DFT results

Calculations on Fe4IrNiGe2 in P-4m2, No. 115 with MACE-MPA-0 (machine-learned potential) (remark: doubtful: it relaxed to a cell whose proportions differ from the given one's by over 8%) yield a unit cell volume (Z = 1) of 100.9 Å³ and a volume per atom of 12.61 Å³. Calculations on Y2ZnPbBi in P63/mmc with DFT (r2SCAN) yield a unit cell volume (Z = 4) of 542.6 Å³ and a volume per atom of 27.13 Å³.